Cs3AgMg2Br8 (P-3m1) was studied in r²SCAN+rVV10 shifted to the HSE06 gap, where its long-wavelength refractive index equals 1.72, its ε_∞ equals 2.97, its real part of the complex refractive index at 589 nm equals 1.75, its double refraction at long wavelengths equals 0.030, its birefringence (λ = 589 nm) equals 0.031 and its ν_d equals 35.